Computed values

DFT-r2SCAN gives pyrite-type PdSe$_{2}$ (temp. 300 K) a cubic forces at classical thermal displacements percent of harmonic of 24, a four phonon percent of heat carrying phonons scattering of 8 and a tunnelling percent of conductivity of 10.
DFT-r2SCAN predicts that kyanite-type Al$_{2}$GeO$_{5}$ (P-1) (temp. 600 K) has a cubic forces at classical thermal displacements percent of harmonic of 17, a four phonon percent of heat carrying phonons scattering of 4 and a tunnelling percent of conductivity of 11.
DFT-r2SCAN gives Ag2 In1 O4 Sc1 (P-3m1) (temp. 600 K) a cubic forces at classical thermal displacements percent of harmonic of 28, a four phonon percent of heat carrying phonons scattering of 18 and a tunnelling percent of conductivity of 4.
DFT-r2SCAN gives Ba2 C1 F2 O3 (Pbcn) (temp. 300 K) a cubic forces at classical thermal displacements percent of harmonic of 15.
DFT-r2SCAN predicts that Al3 Mn1 S8 Zn2 (R-3m) (temp. 600 K) has a cubic forces at classical thermal displacements percent of harmonic of 24, a four phonon percent of heat carrying phonons scattering of 8 and a tunnelling percent of conductivity of 12.
DFT-r2SCAN gives Ag2 S4 Tl2 U1 (C2/m) (temp. 300 K) a cubic forces at classical thermal displacements percent of harmonic of 24, a four phonon percent of heat carrying phonons scattering of 24 and a tunnelling percent of conductivity of 30.
DFT-r2SCAN gives C1 Ca4 N4 (Pnma) (temp. 300 K) a cubic forces at classical thermal displacements percent of harmonic of 17.
DFT-r2SCAN gives Al1 B1 Ba1 F2 O3 (P6$_{3}$/m) (temp. 600 K) a cubic forces at classical thermal displacements percent of harmonic of 20, a four phonon percent of heat carrying phonons scattering of 19 and a tunnelling percent of conductivity of 23.
r2SCAN+rVV10 predicts that Ba1 N1 (C2/m) (temp. 300 K) has a cubic forces at classical thermal displacements percent of harmonic of 22 and a tunnelling percent of conductivity of 9.
DFT-r2SCAN gives scheelite-type NaTcO4 (I41/a) (at 300 K) a cubic forces at classical thermal displacements percent of harmonic of 14.
r2SCAN+U gives Cr2 Ni1 O6 Ti1 (R3) (temp. 600 K) a cubic forces at classical thermal displacements percent of harmonic of 20, a four phonon percent of heat carrying phonons scattering of 6 and a tunnelling percent of conductivity of 6.